First-principles data

1. tetragonal FeF2(110) on tetragonal MnF2(110): r2SCAN+rVV10 work of separation 1.47 J/m², shortest distance across 1.98 Å, interface dipole -0.415 eV